Simulation summary

GGA-PBEsol run on Y2ZrIr3 (P4/mmm) finished: conventional cell volume (6 atoms) = 112.6 Å³, volume per atom = 18.77 Å³
r2SCAN+rVV10 run on SrIn2As2 (P6_3/mmc) finished: unit cell volume = 280.9 Å³, number of atoms in the cell = 10
r2SCAN+rVV10 run on Sc2ICl2 (C2/m) finished: unit-cell volume (Z = 4) = 502.2 Å³
r2SCAN+D3(BJ) run on CaSn2CuO4 (P4mm) finished: unit cell volume = 115.7 Å³, number of formula units Z = 1
r²SCAN run on Au2Cd3 (Cmcm) finished: unit-cell volume (Z = 4) = 382.4 Å³, volume per atom = 19.12 Å³
r²SCAN run on GaAlAsSb (P2/m) finished: unit cell volume = 212.8 Å³, number of atoms in the cell = 8, volume per atom = 26.60 Å³
GGA-PBEsol run on Sc2Zn2InGaO8 (Cm) finished: unit cell volume = 337.4 Å³, number of atoms in the cell = 28
r²SCAN run on Sr2HfTiO6 (P2_1/c) finished: unit cell volume (20 atoms) = 255.8 Å³
r2SCAN+rVV10 run on Na2UO4 (Cmmm) finished: conventional cell volume = 220.8 Å³, number of formula units Z = 2, volume per atom = 15.77 Å³
r2SCAN+D4 run on Co2VGa (Fm-3m) finished: cell volume = 185.4 Å³, number of atoms in the cell = 16
r²SCAN run on Ba2Ga3Al5 (Ibam) finished: volume of the unit cell (40 atoms) = 913.6 Å³, volume per atom = 22.84 Å³
r²SCAN run on MgZnGa (F-43m) finished: cell volume V (Z = 4) = 225.1 Å³, volume per atom = 18.76 Å³